First-principles data

Task: estimate the r²SCAN result for monoclinic Cu3ZrO5 in P2/c, monoclinic.
Answer: unit-cell volume 200.3 Å³ and number of formula units Z 2

Task: estimate the r²SCAN result for monoclinic Sc5Th2Zr3C2N8 in Cm, monoclinic.
Answer: conventional cell volume (40 atoms) 527.2 Å³

Task: estimate the r2SCAN+rVV10 result for tetragonal Rb2HgGeTe4 in I-42m, tetragonal.
Answer: conventional cell volume 557.0 Å³, number of formula units Z 2 and volume per atom 34.81 Å³

Q: What does LDA give for Al2NI in P-6m2?
A: The cell volume V is 159.4 Å³, the number of atoms in the cell is 8 and the volume per atom is 19.93 Å³.

Task: estimate the r²SCAN result for triclinic Cs2TiSnMo2O8(AsO4)2 in P-1, triclinic.
Answer: volume of the unit cell 428.4 Å³ and number of formula units Z 1

Q: What does r²SCAN give for orthorhombic Y2MgO4 in Pnma, orthorhombic?
A: The unit cell volume (Z = 4) is 395.6 Å³ and the volume per atom is 14.13 Å³.

Q: What does PBEsol give for InAlSb2 in P3m1?
A: The conventional cell volume (4 atoms) is 127.4 Å³.

Task: estimate the r²SCAN result for orthorhombic Cu2GeSe3 in Cmc21, orthorhombic.
Answer: unit cell volume (24 atoms) 517.4 Å³

Task: estimate the PBEsol result for rhombohedral Sn2SSe in R-3m, rhombohedral.
Answer: unit cell volume (hexagonal axes) 298.4 Å³ and number of formula units Z 3

Q: What does r²SCAN give for tetragonal MgIr5Zn2B2 in P4/mbm, tetragonal?
A: The cell volume is 257.2 Å³ and the number of formula units Z is 2.

Task: estimate the HSEsol result for monoclinic SrSO4 in P21/c, monoclinic.
Answer: unit cell volume 311.5 Å³ and number of atoms in the cell 24

Task: estimate the PET-OMAD-S (machine-learned potential) result for cubic Hg2O in Pn-3m, cubic.
Answer: unit cell volume (Z = 2) 131.9 Å³